DFT results

At the r²SCAN level, Ga₂CuCaBa₂F₁₄ (space group C2/c) (temp. 300 K) shows a heat-carrier mean free path (median) of 14 nm, a median group speed of heat-conducting phonon modes of 2.1 km s⁻¹ and a median heat-carrier lifetime of 6.1 ps.